At the r²SCAN level, FeNiRhV (Pmmm) shows a mean Bader basin volume (V) of 9.5 Å³, a mean Bader basin volume (Fe) of 11.3 Å³, a mean Bader basin volume (Ni) of 12.2 Å³ and a mean Bader basin volume (Rh) of 16.4 Å³.

According to r²SCAN, Co4Si (I4/m) (-0.5% uniaxial strain along [001]) (remark: without LO-TO splitting) has a top optical phonon of 328 cm-1.

According to HSE, AuF6Fe (R-3) has a calculated least direct gap of 3.65 eV and a calculated band gap with spin-orbit coupling of 2.60 eV.

At the r2SCAN+rVV10 level, a 2D sheet of O4Sn3 (P2_1/c) (1 layer) shows a mean electron mass of 0.78 m_e.

According to r²SCAN, the (10-1) surface of Cu2WO5 (C2/m) (ending in O over O) has a moment within spheres of topmost atoms (Cu) of 0.62 μB.

According to r2SCAN and r2SCAN+rVV10, Cu2Al2Te3S (C2) (remark: signs depend on the cell's orientation) has a Pockels coefficient (r63) of -1.33 pm/V, a Pockels coefficient (r52) of -1.24 pm/V, a Pockels coefficient (r41) of -1.18 pm/V, a Pockels coefficient (r43) of -1.18 pm/V, a Pockels coefficient (r32) of -0.98 pm/V and a Pockels coefficient (r12) of 0.79 pm/V.

At the r²SCAN level, SrLaMg4 (F-43m) shows an electrons per atom (filled shells, La 5d) of 3.0, a band centre from the Fermi level (filled shells, La 5d) of -1.01 eV, an electrons per atom (filled shells, La 4f) of 0.1 and a band centre from the Fermi level (filled shells, La 4f) of -0.56 eV.

According to r2SCAN+rVV10 with HSE06 band edges, a SnSe2/HfSe3 heterobilayer has an electron barrier from the lower sheet into the upper of -0.361 eV.

At the r2SCAN+rVV10 level, InPY3 (Pnma) shows a calculated band gap of 0.00 eV.

At the HSE level, substitutional La on the Ti site at the TiSi(101)/Si(001) interface (1.69×10¹⁴ per cm²) (remark: another sort of site lies lower; an idealized interface; the same calculation in r2SCAN failed its lab check) shows an electron barrier of 0.47 eV and a hole barrier of 0.69 eV.

According to r2SCAN+rVV10, NaS6Sn2U (R3) has an energy above hull of 121 meV/atom, a cohesive energy of 4.20 eV/atom, a density of 4.61 g/cm³ and a formation energy with spin-orbit coupling of -0.950 eV/atom.

At the r²SCAN level, BiGaIr2S6 (P2_1/m) shows a distance to the next valence band of 0.31 eV.